DFT results

| formula | space group | functional | result |
|---|---|---|---|
| Sc2Hf2Sn2N | I4/mmm | DFT-r2SCAN | quadrupole coupling size (N) 1.39 MHz; highest NQR line (N) 1.05 MHz |
| TiNiRhCu | Pmmm | DFT-r2SCAN | quadrupole coupling size (Cu) 14.8 MHz; highest NQR line (Cu) 7.93 MHz |
| Rb(NH3)2I | C2/c | r2SCAN+rVV10 | quadrupole coupling size (N) 3.83 MHz; highest NQR line (N) 2.90 MHz; field gradient Vzz (I) 4.97 ×10²¹ V/m²; field gradient's asymmetry (I) 0.28; quadrupole coupling size (I) 82.6 MHz; highest NQR line (I) 24.4 MHz |
| ordered Mg0.5Zn0.5In | R-3m | DFT-r2SCAN | quadrupole coupling size (Zn) 11.6 MHz; highest NQR line (Zn) 3.47 MHz; field gradient Vzz (In) -13.1 ×10²¹ V/m²; field gradient's asymmetry (In) 0.00; quadrupole coupling size (In) 245 MHz; highest NQR line (In) 40.9 MHz |
| Ba2CaOsN4 | Pmmn | DFT-r2SCAN | quadrupole coupling size (Ca) 1.65 MHz; highest NQR line (Ca) 0.329 MHz |
| BaLa2S4 | I-42d | r2SCAN+rVV10 | quadrupole coupling size (La) 35.5 MHz; highest NQR line (La) 6.82 MHz; field gradient Vzz (S) 1.86 ×10²¹ V/m²; field gradient's asymmetry (S) 0.81; quadrupole coupling size (S) 3.12 MHz; highest NQR line (S) 1.72 MHz |
| BaHg2TcF8 | P-1 | DFT-r2SCAN | quadrupole coupling size (Tc) 21.3 MHz; highest NQR line (Tc) 3.46 MHz |
| Cs3Cu3As2 | R-3m | r2SCAN+rVV10 | quadrupole coupling size (As) 3.96 MHz; highest NQR line (As) 1.98 MHz |
| C12H7Cl4NO2S | P-1 | r2SCAN+rVV10 | quadrupole coupling size (S) 7.30 MHz; highest NQR line (S) 3.66 MHz |
| C16H14BrCuN2O | P-1 | r2SCAN+rVV10 | quadrupole coupling size (O) 7.91 MHz; highest NQR line (O) 2.33 MHz; field gradient Vzz (Br) 23.4 ×10²¹ V/m²; field gradient's asymmetry (Br) 0.55; quadrupole coupling size (Br) 175 MHz; highest NQR line (Br) 91.8 MHz |
| KZnP | P-6m2 | r2SCAN+rVV10 | quadrupole coupling size (Zn) 42.6 MHz; highest NQR line (Zn) 12.8 MHz; field gradient Vzz (P) -1.44 ×10²¹ V/m²; field gradient's asymmetry (P) 0.00 |
| BaCaZrSnO6 | F-43m | DFT-r2SCAN | quadrupole coupling size (O) 2.22 MHz; highest NQR line (O) 0.612 MHz |
| BaGaAl3 | I4mm | DFT-r2SCAN | quadrupole coupling size (Ga) 0.791 MHz; highest NQR line (Ga) 0.395 MHz |
| KNa2Hg4 | I4/mmm | DFT-r2SCAN | quadrupole coupling size (Na) 0.999 MHz; highest NQR line (Na) 0.499 MHz |
| Ba2Mg4Zn3Al | P-4m2 | DFT-r2SCAN | quadrupole coupling size (Al) 7.82 MHz; highest NQR line (Al) 2.35 MHz |
| Mg2ZrS4 | Cmcm | DFT-r2SCAN | quadrupole coupling size (Zr) 38.6 MHz; highest NQR line (Zr) 10.3 MHz |
| LaNiRhP2 | P4/nmm | DFT-r2SCAN | quadrupole coupling size (Ni) 1.09 MHz; highest NQR line (Ni) 0.545 MHz; field gradient Vzz (Rh) -3.83 ×10²¹ V/m²; field gradient's asymmetry (Rh) 0.00 |
| KDyS2 | R-3m | r2SCAN+rVV10 | quadrupole coupling size (S) 0.081 MHz; highest NQR line (S) 0.041 MHz |
| Pt6CuGa2 | P4_2/mnm | DFT-r2SCAN | quadrupole coupling size (Ga) 14.9 MHz; highest NQR line (Ga) 7.65 MHz |
| HfRuC | P-62m | DFT-r2SCAN | quadrupole coupling size (Ru) 8.34 MHz; highest NQR line (Ru) 2.34 MHz |
| La2Mg2Ru | C2/c | DFT-r2SCAN | quadrupole coupling size (Mg) 5.56 MHz; highest NQR line (Mg) 1.52 MHz; field gradient Vzz (Ru) 15.6 ×10²¹ V/m²; field gradient's asymmetry (Ru) 0.88; quadrupole coupling size (Ru) 174 MHz; highest NQR line (Ru) 46.9 MHz |
| CaLaMg2Ge2 | P-3m1 | DFT-r2SCAN | quadrupole coupling size (La) 8.95 MHz; highest NQR line (La) 1.92 MHz; field gradient Vzz (Mg) 2.27 ×10²¹ V/m²; field gradient's asymmetry (Mg) 0.00; quadrupole coupling size (Mg) 10.9 MHz; highest NQR line (Mg) 3.28 MHz |
| RbVOF3 | Pbam | r2SCAN+U | quadrupole coupling size (V) 5.12 MHz; highest NQR line (V) 1.09 MHz; field gradient Vzz (O) -2.34 ×10²¹ V/m²; field gradient's asymmetry (O) 0.57; quadrupole coupling size (O) 1.45 MHz; highest NQR line (O) 0.412 MHz |
| Ba2Pt4CuGe3 | P-4m2 | DFT-r2SCAN | quadrupole coupling size (Cu) 7.22 MHz; highest NQR line (Cu) 3.61 MHz |
| Sr3Ga3Ge2SbO14 | P321 | DFT-r2SCAN | quadrupole coupling size (Ga) 26.6 MHz; highest NQR line (Ga) 13.3 MHz; field gradient Vzz (Ge) -6.53 ×10²¹ V/m²; field gradient's asymmetry (Ge) 0.00; quadrupole coupling size (Ge) 30.9 MHz; highest NQR line (Ge) 5.16 MHz |
| FrSeO2F | P2_1/m | DFT-r2SCAN | quadrupole coupling size (O) 7.61 MHz; highest NQR line (O) 2.19 MHz; field gradient Vzz (F) 16.4 ×10²¹ V/m²; field gradient's asymmetry (F) 0.00 |
| Sr2Ca5Al2 | Cmce | DFT-r2SCAN | quadrupole coupling size (Al) 6.61 MHz; highest NQR line (Al) 1.82 MHz |
| KTlHfCl6 | P-31c | r2SCAN+rVV10 | quadrupole coupling size (Cl) 13.5 MHz; highest NQR line (Cl) 6.87 MHz |
| Ba2PdCuSn4 | Amm2 | DFT-r2SCAN | quadrupole coupling size (Cu) 7.43 MHz; highest NQR line (Cu) 3.72 MHz |
| MnFe3Ga | P2_1/m | DFT-r2SCAN | quadrupole coupling size (Ga) 2.89 MHz; highest NQR line (Ga) 1.45 MHz |
| KScSnF6 | P3 | DFT-r2SCAN | quadrupole coupling size (Sc) 21.5 MHz; highest NQR line (Sc) 4.60 MHz; field gradient Vzz (Sn) -12.9 ×10²¹ V/m²; field gradient's asymmetry (Sn) 0.00 |
| Sc2MgAu2 | P4/mbm | DFT-r2SCAN | quadrupole coupling size (Mg) 9.50 MHz; highest NQR line (Mg) 2.85 MHz |